PrMo6S8 in R-3, No. 148, (11-20) surface plane | RPBE | O adsorption energy (RPBE): 0.25 eV | C adsorption energy (RPBE): 3.31 eV | difference in energy of adsorption (C minus O) at the GGA-RPBE level: 3.06 eV
ScTiNb2C3N in P21/m, (001) surface | RPBE | O adsorption energy (RPBE): 1.10 eV
C$_{3}$Ga$_{2}$Zr$_{5}$ in R-3m, (01-12) face | RPBE | O adsorption energy (RPBE): -2.00 eV